Compound, Symmetry, Theory, Electronic dielectric constant, Vibrational part of the static dielectric constant, Refractive index (RI), Linear birefringence, sub-bandgap reflectance, Electronic contribution to the polarizability [Å³ per formula unit]
Zn2GaO2N, "Cmc21, orthorhombic", DFT-r2SCAN, 4.70, 5.01, 2.17, 0.040, 0.136, 9.26